Calculated properties

Compound	Space group	Case	Functional	Remark	Result
HfZrO4 (hafnium zirconate)	Pc	Ti–Ga complex (Ti_{Hf}–Ga_{Hf}), long-range-ordered alloy	PBE0	the host may rearrange around Ga_Hf–Ti_Hf(+2); the host may rearrange around Ga_Hf(+1)	binding energy (positive if they attract) (Ga_Hf(+1) + Ti_Hf(+1) → Ga_Hf–Ti_Hf(+2)) 0.24 eV
corundum (aluminium oxide)	-	Zr–Si complex (Zr_{Al}–Si_{Al})	PBE0	some electrons of Si_Al–Zr_Al(-3) may be the host's own; some electrons of Si_Al(-2) may be the host's own	binding energy (positive if they attract) (Si_Al(-2) + Zr_Al(-1) → Si_Al–Zr_Al(-3)) 1.76 eV
monoclinic gallia	-	H–Mg complex (H_{i}–Mg_{Ga})	HSE	-	binding energy (positive if they attract) (Fermi level at the host's own trapped hole's level) 0.20 eV; binding energy (positive if they attract) (Fermi level at mid-gap) 0.65 eV; binding energy (positive if they attract) (Fermi level at the conduction band's bottom) 0.65 eV; binding energy (positive if they attract) (between neutral defects) 4.05 eV
MgO (magnesium monoxide)	Fm-3m	Na–F complex (Na_{Mg}–F_{O})	r²SCAN	-	binding energy (positive if they attract) (F_O(+1) + Na_Mg(-1) → F_O–Na_Mg(0)) 0.79 eV
beta-Si3N4	P63/m	C on Si's site next to interstitial O	HSE	C_Si–O_i can rearrange into a lower defect; the host may rearrange around O_i(-2)	binding energy (positive if they attract) (Fermi level at mid-gap) 1.15 eV
HfSiO4	I41/amd	P on Si's site next to Si on Hf's site	HSE	-	binding energy (positive if they attract) (P_Si(+1) + Si_Hf(0) → P_Si–Si_Hf(+1)) 0.64 eV; binding energy (positive if they attract) (P_Si(+1) + Si_Hf(-1) → P_Si–Si_Hf(0)) 0.81 eV
rutile tin(IV) oxide	-	H–In complex (H_{i}–In_{Sn})	PBE0	-	binding energy (positive if they attract) (In_Sn(0) + H_i(+1) → In_Sn–H_i(+1)) 0.35 eV; binding energy (positive if they attract) (In_Sn(-1) + H_i(+1) → In_Sn–H_i(0)) 0.63 eV
monoclinic ZrO2	P21/c	Ca on Zr's site next to La on Zr's site	PBE0	the host may rearrange around Ca_Zr–La_Zr(+2); the host may rearrange around Ca_Zr(0); the host may rearrange around La_Zr(+2)	binding energy (positive if they attract) (Ca_Zr(0) + La_Zr(+2) → Ca_Zr–La_Zr(+2)) 0.81 eV
wurtzite gallium mononitride	P6_3mc	Mg–Cd complex (Mg_{Ga}–Cd_{Ga})	HSE	-	binding energy (positive if they attract) (Cd_Ga(0) + Mg_Ga(0) → Cd_Ga–Mg_Ga(0)) 0.40 eV; binding energy (positive if they attract) (Cd_Ga(0) + Mg_Ga(-1) → Cd_Ga–Mg_Ga(-1)) 0.17 eV; binding energy (positive if they attract) (Cd_Ga(-1) + Mg_Ga(-1) → Cd_Ga–Mg_Ga(-2)) -0.50 eV
4H-carborundum	-	P–Ga complex (P_{Si}–Ga_{Si})	r²SCAN	-	binding energy (positive if they attract) (Ga_Si(-1) + P_Si(+1) → Ga_Si–P_Si(0)) 0.51 eV
α-quartz silicon(IV) oxide	-	H–Hf complex (H_{i}–Hf_{Si})	HSE	-	binding energy (positive if they attract) (Hf_Si(0) + H_i(+1) → Hf_Si–H_i(+1)) 0.27 eV; binding energy (positive if they attract) (Hf_Si(0) + H_i(-1) → Hf_Si–H_i(-1)) 0.78 eV
wurtzite aluminium nitride	P6_3mc	vacancy–Si complex (V_{Al}–Si_{Al})	HSE	v_Al can rearrange into a lower defect	binding energy (positive if they attract) (Si_Al(+1) + v_Al(+1) → Si_Al–v_Al(+2)) -0.43 eV; binding energy (positive if they attract) (Si_Al(+1) + v_Al(0) → Si_Al–v_Al(+1)) 0.35 eV; binding energy (positive if they attract) (Si_Al(+1) + v_Al(-1) → Si_Al–v_Al(0)) 1.04 eV; binding energy (positive if they attract) (Si_Al(+1) + v_Al(-2) → Si_Al–v_Al(-1)) 1.40 eV; binding energy (positive if they attract) (Si_Al(+1) + v_Al(-3) → Si_Al–v_Al(-2)) 1.83 eV
zinc-blende gallium monoarsenide	-	O–O complex (O_{As}–O_{As})	HSE	the host may rearrange around O_As–O_As(0)	binding energy (positive if they attract) (Fermi level at mid-gap) 0.89 eV; binding energy (positive if they attract) (between neutral defects) 1.63 eV